Computed values

At the DFT (r2SCAN) level, TiVMo2 in P4/mmm shows a spectral width of the hyperbolic regime of 0.00 eV and a mean ε2 over 800–2500 nm (interband only, no Drude term) of 37.